Computed values

Task: estimate the PBE result for Au4N3Br2Cl (C2).
Answer: unit cell volume 416.0 Å³ and number of formula units Z 2

Task: estimate the r2SCAN result for Ba3Ni6V2O8(AsO4)4 (P1).
Answer: unit cell volume 498.4 Å³ and number of formula units Z 1

Q: What does MACE-MPA-0 (machine-learned potential) give for TiSe (P6$_{3}$/mmc)?
A: The unit cell volume is 69.12 Å³ and the number of atoms in the cell is 4.

Task: estimate the r2SCAN result for α′-CoFe.
Answer: unit cell volume 22.85 Å³ and number of formula units Z 1